{"compound": "Zn3InAlSe6 (zinc indium aluminum selenide)", "space_group": "R3", "method": "ensemble Monte Carlo (on r2SCAN's valleys corrected by HSE06)", "electron drift velocity reduction from E_peak to 2E_peak [%]": 35, "maximum electron drift velocity [10⁷ cm/s]": 1.45, "E-field to attain 90% of max. electron velocity [kV/cm]": 32, "μe along the field (Monte Carlo) [cm²/(V s)]": 530, "electron peak-velocity field [kV/cm]": 44, "mean electron energy ⟨E⟩ (F = 20 kV/cm) [eV]": 0.062}